{"formula": "Zr4Bi3", "sg": "I-43d", "xc": "r2SCAN", "bare conduction-electron plasma energy Ep [eV]": 2.32, "lowest plasmon frequency [eV]": 16.60, "solar-weighted absorptance of an optically thick sample [%]": 49, "light transmittance τv of a 10 nm layer [%]": 31, "absorptive part ε2 of the interband dielectric function averaged from 800 to 2500 nm": 33}
{"formula": "MgCu4Zn8", "sg": "I4/mmm", "xc": "r2SCAN", "bare conduction-electron plasma energy Ep [eV]": 5.10, "lowest plasmon frequency [eV]": 12.55, "quasi-static Q_LSPR (−ε1/ε2) at 633 nm": 1.1, "solar-weighted absorptance of an optically thick sample [%]": 22, "light transmittance τv of a 10 nm layer [%]": 16, "energy width ΔE of the hyperbolic window [eV]": 0.00}
{"formula": "In3SnO6", "sg": "R-3", "xc": "r2SCAN", "bare conduction-electron plasma energy Ep [eV]": 3.54, "lowest of the three principal unscreened plasma energies [eV]": 3.46, "lowest plasmon frequency [eV]": 1.80, "interband absorption edge [eV]": 4.91, "transparency bandwidth above the plasmon resonance [eV]": 3.11, "solar-weighted absorptance of an optically thick sample [%]": 55}
{"formula": "TaNb3Mo", "sg": "Cm", "xc": "r2SCAN", "bare conduction-electron plasma energy Ep [eV]": 6.53, "lowest of the three principal unscreened plasma energies [eV]": 5.92, "lowest plasmon frequency [eV]": 10.58, "quasi-static Q_LSPR (−ε1/ε2) at 633 nm": 0.16, "solar-weighted absorptance of an optically thick sample [%]": 31, "light transmittance τv of a 10 nm layer [%]": 19}
{"formula": "Ir5Pt", "sg": "Cmmm", "xc": "r2SCAN", "bare conduction-electron plasma energy Ep [eV]": 8.32, "lowest of the three principal unscreened plasma energies [eV]": 7.69, "quasi-static Q_LSPR (−ε1/ε2) at 633 nm": 0.67, "solar-weighted absorptance of an optically thick sample [%]": 20, "light transmittance τv of a 10 nm layer [%]": 10, "energy width ΔE of the hyperbolic window [eV]": 0.00}
{"formula": "LaY3Mg2", "sg": "P4/mmm", "xc": "r2SCAN", "bare conduction-electron plasma energy Ep [eV]": 3.00, "lowest of the three principal unscreened plasma energies [eV]": 2.41, "lowest plasmon frequency [eV]": 11.27, "quasi-static Q_LSPR (−ε1/ε2) at 633 nm": 0.20, "solar-weighted absorptance of an optically thick sample [%]": 39, "light transmittance τv of a 10 nm layer [%]": 25}
{"formula": "Ni4Zn3Si", "sg": "P4/mmm", "xc": "r2SCAN", "bare conduction-electron plasma energy Ep [eV]": 5.48, "lowest of the three principal unscreened plasma energies [eV]": 5.16, "lowest plasmon frequency [eV]": 16.88, "quasi-static Q_LSPR (−ε1/ε2) at 633 nm": 0.56, "solar-weighted absorptance of an optically thick sample [%]": 37, "light transmittance τv of a 10 nm layer [%]": 38}
{"formula": "CaMg4Ag", "sg": "Pmma", "xc": "r2SCAN", "bare conduction-electron plasma energy Ep [eV]": 5.08, "lowest of the three principal unscreened plasma energies [eV]": 4.00, "lowest plasmon frequency [eV]": 9.76, "quasi-static Q_LSPR (−ε1/ε2) at 633 nm": 1.2, "solar-weighted absorptance of an optically thick sample [%]": 21, "light transmittance τv of a 10 nm layer [%]": 27}
{"formula": "Pd12AlBi3", "sg": "P4/mmm", "xc": "r2SCAN", "bare conduction-electron plasma energy Ep [eV]": 3.13, "lowest of the three principal unscreened plasma energies [eV]": 2.44, "quasi-static Q_LSPR (−ε1/ε2) at 633 nm": 0.11, "solar-weighted absorptance of an optically thick sample [%]": 37, "light transmittance τv of a 10 nm layer [%]": 14, "energy width ΔE of the hyperbolic window [eV]": 0.00}
{"formula": "Ba2Pd6Sb", "sg": "C2/m", "xc": "r2SCAN", "bare conduction-electron plasma energy Ep [eV]": 3.40, "lowest of the three principal unscreened plasma energies [eV]": 2.81, "solar-weighted absorptance of an optically thick sample [%]": 48, "light transmittance τv of a 10 nm layer [%]": 35, "energy width ΔE of the hyperbolic window [eV]": 0.00, "absorptive part ε2 of the interband dielectric function averaged from 800 to 2500 nm": 24}
{"formula": "NdCuAl3", "sg": "I4mm", "xc": "r2SCAN", "bare conduction-electron plasma energy Ep [eV]": 4.60, "lowest of the three principal unscreened plasma energies [eV]": 4.04, "lowest plasmon frequency [eV]": 14.01, "solar-weighted absorptance of an optically thick sample [%]": 40, "light transmittance τv of a 10 nm layer [%]": 17, "energy width ΔE of the hyperbolic window [eV]": 0.00}
{"formula": "K2Hg7", "sg": "P-3m1", "xc": "r2SCAN", "bare conduction-electron plasma energy Ep [eV]": 3.96, "lowest of the three principal unscreened plasma energies [eV]": 3.71, "lowest plasmon frequency [eV]": 6.53, "solar-weighted absorptance of an optically thick sample [%]": 45, "light transmittance τv of a 10 nm layer [%]": 35, "energy width ΔE of the hyperbolic window [eV]": 0.00}
{"formula": "SrAg3Au", "sg": "Cmcm", "xc": "r2SCAN", "bare conduction-electron plasma energy Ep [eV]": 4.91, "lowest of the three principal unscreened plasma energies [eV]": 4.63, "lowest plasmon frequency [eV]": 7.66, "quasi-static Q_LSPR (−ε1/ε2) at 633 nm": 0.73, "solar-weighted absorptance of an optically thick sample [%]": 30, "light transmittance τv of a 10 nm layer [%]": 41}
{"formula": "AgInGaSn", "sg": "Pmm2", "xc": "r2SCAN", "bare conduction-electron plasma energy Ep [eV]": 8.02, "lowest of the three principal unscreened plasma energies [eV]": 7.55, "lowest plasmon frequency [eV]": 11.93, "quasi-static Q_LSPR (−ε1/ε2) at 633 nm": 1.5, "solar-weighted absorptance of an optically thick sample [%]": 17, "light transmittance τv of a 10 nm layer [%]": 14}
{"formula": "Pd5Au6", "sg": "Cmmm", "xc": "r2SCAN", "bare conduction-electron plasma energy Ep [eV]": 4.84, "lowest of the three principal unscreened plasma energies [eV]": 4.60, "quasi-static Q_LSPR (−ε1/ε2) at 633 nm": 0.41, "solar-weighted absorptance of an optically thick sample [%]": 36, "light transmittance τv of a 10 nm layer [%]": 29, "energy width ΔE of the hyperbolic window [eV]": 0.00}
{"formula": "MnGaSi", "sg": "I4/mmm", "xc": "r2SCAN", "bare conduction-electron plasma energy Ep [eV]": 3.18, "lowest of the three principal unscreened plasma energies [eV]": 1.42, "lowest plasmon frequency [eV]": 20.02, "solar-weighted absorptance of an optically thick sample [%]": 58, "light transmittance τv of a 10 nm layer [%]": 33, "energy width ΔE of the hyperbolic window [eV]": 0.00}
{"formula": "Sr2AgZn3Sn4", "sg": "P-4m2", "xc": "r2SCAN", "bare conduction-electron plasma energy Ep [eV]": 4.27, "lowest of the three principal unscreened plasma energies [eV]": 2.46, "lowest plasmon frequency [eV]": 12.23, "solar-weighted absorptance of an optically thick sample [%]": 42, "light transmittance τv of a 10 nm layer [%]": 21, "energy width ΔE of the hyperbolic window [eV]": 0.03}
{"formula": "MnCoPdGa", "sg": "F-43m", "xc": "r2SCAN", "bare conduction-electron plasma energy Ep [eV]": 5.92, "lowest plasmon frequency [eV]": 14.56, "solar-weighted absorptance of an optically thick sample [%]": 45, "light transmittance τv of a 10 nm layer [%]": 23, "absorptive part ε2 of the interband dielectric function averaged from 800 to 2500 nm": 5.9}
{"formula": "IrPd", "sg": "Pmmn", "xc": "r2SCAN", "bare conduction-electron plasma energy Ep [eV]": 5.87, "lowest of the three principal unscreened plasma energies [eV]": 5.03, "quasi-static Q_LSPR (−ε1/ε2) at 633 nm": 0.88, "solar-weighted absorptance of an optically thick sample [%]": 21, "light transmittance τv of a 10 nm layer [%]": 11, "energy width ΔE of the hyperbolic window [eV]": 0.00}
{"formula": "NiRu2Ir6", "sg": "C2/m", "xc": "r2SCAN", "bare conduction-electron plasma energy Ep [eV]": 5.32, "lowest of the three principal unscreened plasma energies [eV]": 5.01, "quasi-static Q_LSPR (−ε1/ε2) at 633 nm": 0.67, "solar-weighted absorptance of an optically thick sample [%]": 21, "light transmittance τv of a 10 nm layer [%]": 9, "energy width ΔE of the hyperbolic window [eV]": 0.00}
{"formula": "La2IrZn2", "sg": "C2/m", "xc": "r2SCAN", "bare conduction-electron plasma energy Ep [eV]": 3.07, "lowest of the three principal unscreened plasma energies [eV]": 2.61, "lowest plasmon frequency [eV]": 12.35, "quasi-static Q_LSPR (−ε1/ε2) at 633 nm": 0.42, "solar-weighted absorptance of an optically thick sample [%]": 41, "light transmittance τv of a 10 nm layer [%]": 35}
{"formula": "Pd2Cu3Au3", "sg": "Immm", "xc": "r2SCAN", "bare conduction-electron plasma energy Ep [eV]": 6.49, "lowest of the three principal unscreened plasma energies [eV]": 6.16, "quasi-static Q_LSPR (−ε1/ε2) at 633 nm": 0.74, "solar-weighted absorptance of an optically thick sample [%]": 30, "light transmittance τv of a 10 nm layer [%]": 31, "energy width ΔE of the hyperbolic window [eV]": 0.00}
{"formula": "MgAg4Bi", "sg": "F-43m", "xc": "r2SCAN", "bare conduction-electron plasma energy Ep [eV]": 5.55, "lowest plasmon frequency [eV]": 9.87, "quasi-static Q_LSPR (−ε1/ε2) at 633 nm": 0.33, "solar-weighted absorptance of an optically thick sample [%]": 35, "light transmittance τv of a 10 nm layer [%]": 20, "absorptive part ε2 of the interband dielectric function averaged from 800 to 2500 nm": 30}
{"formula": "Sc2BiAs", "sg": "P63/mmc", "xc": "r2SCAN", "bare conduction-electron plasma energy Ep [eV]": 2.68, "lowest of the three principal unscreened plasma energies [eV]": 2.13, "lowest plasmon frequency [eV]": 16.25, "solar-weighted absorptance of an optically thick sample [%]": 56, "light transmittance τv of a 10 nm layer [%]": 27, "energy width ΔE of the hyperbolic window [eV]": 0.00}